Compound	Symmetry	Functional	Longest Si–X distance (X = first-shell neighbor) [angstrom]
VCoSi	Pnma, no. 62	r²SCAN	2.534